We ran PBE+D3(BJ) on hexagonal WHfS2Te2 (P-6m2, hexagonal) and found that its unit cell volume (Z = 1) is 135.4 Å³. When tetragonal SrPdSnSe2S2 (P4/nbm, tetragonal) is calculated with r2SCAN meta-GGA, the unit cell volume (28 atoms) is 747.3 Å³.